Calculated properties

We ran DFT (r2SCAN) on Ba2SeTe [No. 160] and found that its relative energy E_rel (reference: R-3m structure) is 89.31 meV atom⁻¹.